DFT results

hexagonal InN (P6₃/mmc, no. 194) by GGA-PBE => volume of the unit cell 53.89 Å³, number of atoms in the cell 4